First-principles data

| crystal | symmetry | theory | result |
|---|---|---|---|
| Li<sub>2</sub>SnF<sub>6</sub> | P4<sub>2</sub>/mnm | r2SCAN meta-GGA | avg. Bader charge (Li) 0.92 e; avg. Bader charge (Sn) 2.84 e; avg. Bader charge (F) -0.78 e |
| MnSbSe<sub>3</sub> | Pnma | r2SCAN+rVV10 | avg. Bader charge (Mn) 1.18 e; avg. Bader charge (Sb) 1.00 e; avg. Bader charge (Se) -0.73 e |
| La<sub>2</sub>MgN | R3m | r2SCAN+rVV10 | avg. Bader charge (La) 1.16 e; avg. Bader charge (Mg) -0.52 e; avg. Bader charge (N) -1.80 e |
| Zr<sub>4</sub>GeSb | P4/mcc | r2SCAN meta-GGA | avg. Bader charge (Zr) 0.78 e; avg. Bader charge (Ge) -1.70 e; avg. Bader charge (Sb) -1.42 e |